{"formula": "trigonal Sn3Ca2SrN6", "sg": "#164", "xc": "r2SCAN+rVV10", "unit-cell volume [Å³]": 160.8, "number of atoms in the cell": 12}
{"formula": "HgCdTe2", "sg": "I-42m", "xc": "r2SCAN+rVV10", "unit-cell volume [Å³]": 551.5, "number of formula units Z": 4, "volume per atom [Å³]": 34.47}
{"formula": "tetragonal AlCuAg", "sg": "#107", "xc": "DFT (PBEsol)", "unit-cell volume [Å³]": 84.50, "number of atoms in the cell": 6}
{"formula": "rhombohedral In2S2Se", "sg": "#166", "xc": "PET-OMat-S+D3(BJ) (machine-learned potential)", "unit-cell volume (hexagonal axes, Z = 3) [Å³]": 345.6}
{"formula": "monoclinic CoNbTiSi2", "sg": "#12", "xc": "r2SCAN+rVV10", "unit-cell volume (Z = 4) [Å³]": 275.2}
{"formula": "AgGa5S8", "sg": "P-42m", "xc": "hybrid DFT (HSE06)", "unit-cell volume [Å³]": 310.2, "number of formula units Z": 1}
{"formula": "luzonite-type InGa3P4", "sg": "P-43m", "xc": "DFT (r2SCAN)", "unit-cell volume [Å³]": 172.5, "number of formula units Z": 1, "volume per atom [Å³]": 21.56}
{"formula": "monoclinic zinc tungstate", "xc": "MACE-MPA-0 (machine-learned potential)", "unit-cell volume (12 atoms) [Å³]": 139.2}
{"formula": "V14Mo14O76Te", "sg": "P1", "xc": "r2SCAN+rVV10", "unit-cell volume (105 atoms) [Å³]": 1379}
{"formula": "hexagonal CdHf2N", "sg": "#194", "xc": "DFT (r2SCAN)", "unit-cell volume [Å³]": 134.2, "number of atoms in the cell": 8, "volume per atom [Å³]": 16.77}
{"formula": "tetragonal Cu3IrSc4", "sg": "#123", "xc": "DFT (r2SCAN)", "unit-cell volume (8 atoms) [Å³]": 134.7}
{"formula": "Ni10Pd6B", "sg": "Im-3m", "xc": "DFT (r2SCAN)", "unit-cell volume [Å³]": 413.1, "number of atoms in the cell": 34}
{"formula": "Cs2LiCrBr6", "sg": "P-3m1", "xc": "DFT (r2SCAN)", "unit-cell volume [Å³]": 318.5, "number of formula units Z": 1}
{"formula": "Cu3Sn2Sb", "sg": "P4/mmm", "xc": "DFT (r2SCAN)", "unit-cell volume (6 atoms) [Å³]": 111.8}
{"formula": "orthorhombic SnGe", "sg": "#53", "xc": "DFT (LDA)", "unit-cell volume [Å³]": 216.7, "number of atoms in the cell": 8}
{"formula": "trigonal Sn3S4Se2", "sg": "#156", "xc": "rVV10", "unit-cell volume [Å³]": 222.4, "number of formula units Z": 1}
{"formula": "epsilon-gallium telluride", "sg": "#187", "xc": "PBE+D4", "unit-cell volume (Z = 4) [Å³]": 237.5}
{"formula": "monoclinic ZnSnSeTe", "sg": "#9", "xc": "DFT (r2SCAN)", "remark": "doubtful: it relaxed to a cell whose proportions differ from the given one's by over 8%", "unit-cell volume (Z = 4) [Å³]": 470.6, "volume per atom [Å³]": 29.42}
{"formula": "ZrTeS4", "sg": "C2/m", "xc": "rVV10", "unit-cell volume (Z = 2) [Å³]": 290.8, "volume per atom [Å³]": 24.23}
{"formula": "monoclinic C8H20AuClN4O2", "sg": "#15", "xc": "r2SCAN+rVV10", "unit-cell volume (Z = 4) [Å³]": 1269}
{"formula": "orthorhombic ZnAgLi2F8", "sg": "#65", "xc": "DFT (r2SCAN)", "unit-cell volume (24 atoms) [Å³]": 267.4}
{"formula": "rhombohedral PbZrO3", "sg": "R3m", "xc": "DFT (r2SCAN)", "unit-cell volume (hexagonal axes, Z = 3) [Å³]": 220.7, "volume per atom [Å³]": 14.71}
{"formula": "tetragonal PdNa3H5", "sg": "#127", "xc": "DFT (r2SCAN)", "unit-cell volume (Z = 2) [Å³]": 218.5, "volume per atom [Å³]": 12.14}
{"formula": "orthorhombic Ga9Pt2La3", "sg": "#71", "xc": "DFT (r2SCAN)", "unit-cell volume (Z = 2) [Å³]": 557.2}